Calculated properties

Within r2SCAN, Mg4NiPt3 (I4/mmm) is found to have a Vzz at the Mg nucleus of -0.29 ×10²¹ V/m², an asymmetry parameter η of the Mg EFG tensor of 0.55, a modulus of the magnesium nuclear quadrupole coupling e²Qq/h of 1.38 MHz, a highest NQR transition frequency for Mg of 0.393 MHz, a Vzz at the Ni nucleus of 0.58 ×10²¹ V/m² and an asymmetry parameter η of the Ni EFG tensor of 0.00.
Rb2LiCrO4 (Fddd) was studied in r2SCAN+U, where its Vzz at the O nucleus equals -4.17 ×10²¹ V/m², its asymmetry parameter η of the O EFG tensor equals 0.89, its modulus of the oxygen nuclear quadrupole coupling e²Qq/h equals 2.58 MHz and its highest NQR transition frequency for O equals 0.694 MHz.
Within r2SCAN, Ni14GaAl (P4/mmm) is found to have a Vzz at the Ga nucleus of -0.21 ×10²¹ V/m², an asymmetry parameter η of the Ga EFG tensor of 0.00, a modulus of the gallium nuclear quadrupole coupling e²Qq/h of 0.875 MHz, a highest NQR transition frequency for Ga of 0.437 MHz, a Vzz at the Al nucleus of -0.14 ×10²¹ V/m² and an asymmetry parameter η of the Al EFG tensor of 0.00.
Within r2SCAN+rVV10, PdSnS4 (P2/m) is found to have a Vzz at the Sn nucleus of -4.35 ×10²¹ V/m² and an asymmetry parameter η of the Sn EFG tensor of 0.70.
AcMnGeO5 (C2/c) was studied in r2SCAN+U, where its Vzz at the Ge nucleus equals 4.99 ×10²¹ V/m², its asymmetry parameter η of the Ge EFG tensor equals 0.41, its modulus of the germanium nuclear quadrupole coupling e²Qq/h equals 23.6 MHz and its highest NQR transition frequency for Ge equals 3.89 MHz.
La2Ni6ZnGe (C2/m) was studied in r2SCAN, where its Vzz at the La nucleus equals -2.84 ×10²¹ V/m², its asymmetry parameter η of the La EFG tensor equals 0.25, its modulus of the lanthanum nuclear quadrupole coupling e²Qq/h equals 14.1 MHz, its highest NQR transition frequency for La equals 3.01 MHz, its Vzz at the Zn nucleus equals -9.56 ×10²¹ V/m² and its asymmetry parameter η of the Zn EFG tensor equals 0.04.
YScAu4Al2 (R-3m) was studied in r2SCAN, where its Vzz at the Al nucleus equals 1.63 ×10²¹ V/m², its asymmetry parameter η of the Al EFG tensor equals 0.00, its modulus of the aluminum nuclear quadrupole coupling e²Qq/h equals 5.79 MHz and its highest NQR transition frequency for Al equals 1.74 MHz.
LaUBe26 (F432) was studied in r2SCAN, where its Vzz at the La nucleus equals 0.00 ×10²¹ V/m² and its Vzz at the U nucleus equals 0.00 ×10²¹ V/m².
Within r2SCAN+rVV10, Rb2Ac2HfSe6 (C2/m) is found to have a Vzz at the Hf nucleus of -3.52 ×10²¹ V/m², an asymmetry parameter η of the Hf EFG tensor of 0.65, a modulus of the hafnium nuclear quadrupole coupling e²Qq/h of 287 MHz and a highest NQR transition frequency for Hf of 58.8 MHz.
Within r2SCAN, La2Ni4Ga3Ge (P-4m2) is found to have a Vzz at the La nucleus of 2.16 ×10²¹ V/m², an asymmetry parameter η of the La EFG tensor of 0.31, a modulus of the lanthanum nuclear quadrupole coupling e²Qq/h of 10.8 MHz, a highest NQR transition frequency for La of 2.28 MHz, a Vzz at the Ge nucleus of -7.00 ×10²¹ V/m² and an asymmetry parameter η of the Ge EFG tensor of 0.00.
Within r2SCAN, Fe3Ni4Zn (Pmmm) is found to have a Vzz at the Zn nucleus of -0.27 ×10²¹ V/m², an asymmetry parameter η of the Zn EFG tensor of 0.89, a modulus of the zinc nuclear quadrupole coupling e²Qq/h of 0.800 MHz and a highest NQR transition frequency for Zn of 0.215 MHz.
Ba2PdGaAl6 (R-3m) was studied in r2SCAN, where its Vzz at the Al nucleus equals -2.77 ×10²¹ V/m², its asymmetry parameter η of the Al EFG tensor equals 0.11, its modulus of the aluminum nuclear quadrupole coupling e²Qq/h equals 9.83 MHz and its highest NQR transition frequency for Al equals 2.94 MHz.